According to r²SCAN, MnPdSb4 (manganese palladium antimonide) [P2/m] has a unit cell volume (Z = 1) of 144.5 Å³.
According to GGA-PBEsol, rutile chromium(IV) oxide [P42/mnm] (remark: not the ground state) has a unit cell volume (6 atoms) of 55.79 Å³.
At the r²SCAN level, α-distrontium diphosphate shows a unit cell volume of 634.9 Å³ and a number of atoms in the cell of 44.
At the r²SCAN level, Li4MgNiSn2 [P-4m2] shows a unit cell volume of 134.7 Å³ and a number of formula units Z of 1.
At the r²SCAN level, intermetallic Cr4Ni15Ga [P4/mmm] shows a unit cell volume of 219.6 Å³ and a number of atoms in the cell of 20.
At the RPBE level, SrBi2O6 (strontium bismuth oxide) [P-31m] shows a unit cell volume of 155.5 Å³ and a number of atoms in the cell of 9.
At the r²SCAN level, intermetallic Pd2Ga [C2/m] shows a unit cell volume of 176.5 Å³, a number of atoms in the cell of 12 and a volume per atom of 14.71 Å³.
At the GFN1-xTB (tight binding) level, CSi5 [I-4m2] shows a unit cell volume (12 atoms) of 214.4 Å³.
According to GGA-PBE, Nb [Im-3m] has a unit cell volume of 36.03 Å³ and a number of atoms in the cell of 2.
According to r²SCAN, Ba4Y2Cu6O13 [Fmmm] has a unit cell volume of 1408 Å³, a number of formula units Z of 4 and a volume per atom of 14.08 Å³.
According to r²SCAN, GaAl3N4 (gallium aluminum nitride) [P-43m] has a unit cell volume of 85.24 Å³ and a number of formula units Z of 1.
According to r2SCAN+rVV10, Na2ZnSn2S6 [Fdd2] has a unit cell volume of 2209 Å³ and a number of formula units Z of 8.
According to r2SCAN+rVV10, C10H10Br2Cl4CuN2 [C2/c] has a unit cell volume (116 atoms) of 1629 Å³.
According to GGA-PBEsol, intermetallic BaSrPd2Ag [C2] has a unit cell volume of 246.2 Å³ and a number of formula units Z of 2.
According to r2SCAN+U, Na4FeI6F [F-43m] has a unit cell volume of 1961 Å³ and a number of atoms in the cell of 48.
According to r²SCAN, intermetallic Y2VCo2 [Immm] has a unit cell volume of 181.8 Å³ and a number of formula units Z of 2.
According to PET-OMat-S (machine-learned potential), intermetallic CrCo8 [I4/mmm] has a unit cell volume (Z = 2) of 196.0 Å³.
At the r2SCAN+U level, Li2YUF8 [I-4] shows a unit cell volume of 307.2 Å³, a number of atoms in the cell of 24 and a volume per atom of 12.80 Å³.
According to MACE-MPA-0 (machine-learned potential), Nb4NiInC2 (niobium nickel indium carbide) [P-6m2] has a unit cell volume (8 atoms) of 119.4 Å³.
According to GGA-PBEsol, intermetallic HfPt [P4/nmm] has a unit cell volume of 73.51 Å³, a number of formula units Z of 2 and a volume per atom of 18.38 Å³.
According to MACE-MPA-0 (machine-learned potential), intermetallic MnCoNi14 [Amm2] has a unit cell volume of 352.6 Å³, a number of atoms in the cell of 32 and a volume per atom of 11.02 Å³.
According to GGA-PBEsol, In3PAsSb [Imm2] has a unit cell volume (Z = 2) of 350.8 Å³.
At the r²SCAN level, Ge3SeS2 [Pnma] shows a unit cell volume of 554.2 Å³ and a number of atoms in the cell of 24.
At the r²SCAN level, Ti5Se (titanium selenide) [C2/m] shows a unit cell volume (Z = 2) of 201.8 Å³.
According to AM05, TeSe [F-43m] has a unit cell volume (8 atoms) of 295.4 Å³.
According to PW91, ordered In0.5Ga0.5As [P3m1] has a unit cell volume (4 atoms) of 106.5 Å³.
At the PET-OMat-S (machine-learned potential) level, intermetallic Ta4TiV3Fe4 [P2/m] shows a unit cell volume (Z = 1) of 170.1 Å³.
According to HSE06, YHfTaO6 [P212121] has a unit cell volume (Z = 4) of 448.2 Å³ and a volume per atom of 12.45 Å³.
At the r²SCAN level, SnGeO4 [P321] shows a unit cell volume of 246.0 Å³ and a number of formula units Z of 2.
At the HSE06 level, Hg2Mg4S2Te3Se [Cm] shows a unit cell volume of 702.3 Å³ and a number of formula units Z of 2.
According to SOGGA, intermetallic Mo3Ni [Pm-3n] has a unit cell volume of 112.0 Å³, a number of formula units Z of 2 and a volume per atom of 14.00 Å³.
According to r²SCAN, SrPbTe2 [R-3m] has a unit cell volume (hexagonal axes, Z = 3) of 438.9 Å³ and a volume per atom of 36.58 Å³.